DFT results

[r2SCAN] CrMnB (space group Fddd): elastic constant (C11) = 507 GPa, elastic constant (C12) = 67.1 GPa, elastic constant (C13) = 79.0 GPa, elastic constant (C22) = 468 GPa, elastic constant (C23) = 98.0 GPa, elastic constant (C33) = 448 GPa
[r2SCAN] Bi4V2O11 (space group Cm): elastic constant (C11) = 95.0 GPa, elastic constant (C12) = 43.4 GPa, elastic constant (C13) = 27.2 GPa, elastic constant (C22) = 83.5 GPa, elastic constant (C23) = 37.2 GPa, elastic constant (C33) = 93.1 GPa
[r2SCAN] Mg2ZnSb2 (space group P3m1): elastic constant (C11) = 92.3 GPa, elastic constant (C12) = 37.3 GPa, elastic constant (C13) = 24.1 GPa, elastic constant (C33) = 87.8 GPa, elastic constant (C44) = 13.2 GPa, elastic constant (C14) = -4.4 GPa
[r2SCAN+U] chromium antimonate (space group Cmmm): elastic constant (C11) = 525 GPa, elastic constant (C12) = 16.1 GPa, elastic constant (C13) = 155 GPa, elastic constant (C22) = 409 GPa, elastic constant (C23) = 139 GPa, elastic constant (C33) = 485 GPa
[r2SCAN] Sc4Rh (space group I4/m): elastic constant (C11) = 99.7 GPa, elastic constant (C12) = 46.2 GPa, elastic constant (C13) = 52.0 GPa, elastic constant (C33) = 132 GPa, elastic constant (C44) = 39.9 GPa, elastic constant (C66) = 27.3 GPa
[r2SCAN] Pt4B (space group P4/nmm) (remark: elastically unstable): elastic constant (C11) = 342 GPa, elastic constant (C12) = 323 GPa, elastic constant (C13) = 156 GPa, elastic constant (C33) = 454 GPa, elastic constant (C44) = -31.2 GPa, elastic constant (C66) = 219 GPa
[r2SCAN+rVV10] SrLa4Sb5 (space group Immm): elastic constant (C44) = 13.4 GPa, elastic constant (C55) = 51.2 GPa, elastic constant (C66) = 13.3 GPa
[r2SCAN] Ca2CoRhN2 (space group Pmmm): elastic constant (C11) = 270 GPa, elastic constant (C12) = 54.3 GPa, elastic constant (C13) = 57.8 GPa, elastic constant (C22) = 376 GPa, elastic constant (C23) = 65.1 GPa, elastic constant (C33) = 116 GPa
[r2SCAN] Ca8Y (space group I4/mmm): elastic constant (C11) = 38.1 GPa, elastic constant (C12) = 3.2 GPa, elastic constant (C13) = 18.1 GPa, elastic constant (C33) = 23.5 GPa, elastic constant (C44) = 16.9 GPa, elastic constant (C66) = 4.1 GPa
[r2SCAN+rVV10] C11H11CdN3O8 (space group P-1): elastic constant (C11) = 32.9 GPa, elastic constant (C12) = 26.5 GPa, elastic constant (C13) = 18.5 GPa, elastic constant (C22) = 30.0 GPa, elastic constant (C23) = 15.2 GPa, elastic constant (C33) = 33.9 GPa
[r2SCAN] Sc2RhPdAl4 (space group Amm2): elastic constant (C11) = 150 GPa, elastic constant (C12) = 102 GPa, elastic constant (C13) = 78.9 GPa, elastic constant (C22) = 191 GPa, elastic constant (C23) = 79.1 GPa, elastic constant (C33) = 178 GPa
[r2SCAN] Zr4ZnO2 (space group Cmcm): elastic constant (C44) = 82.2 GPa, elastic constant (C55) = 95.2 GPa, elastic constant (C66) = 105 GPa
[r2SCAN] FeCoP2 (space group Pmc21): elastic constant (C44) = 153 GPa, elastic constant (C55) = 140 GPa, elastic constant (C66) = 151 GPa
[r2SCAN] Zr4AlGeC2 (space group P-6m2): elastic constant (C11) = 270 GPa, elastic constant (C12) = 75.7 GPa, elastic constant (C13) = 80.9 GPa, elastic constant (C33) = 252 GPa, elastic constant (C44) = 101 GPa
[r2SCAN] Zr2TiSnO8 (space group P2): elastic constant (C46) = -2.7 GPa
[r2SCAN] Mg5In6Al (space group Immm): elastic constant (C11) = 73.8 GPa, elastic constant (C12) = 33.3 GPa, elastic constant (C13) = 36.3 GPa, elastic constant (C22) = 77.3 GPa, elastic constant (C23) = 32.8 GPa, elastic constant (C33) = 76.1 GPa